## In2GeSTe2 in P3m1
r²SCAN results
lowest optical phonon at the zone centre (negative if imaginary): 40.46 cm⁻¹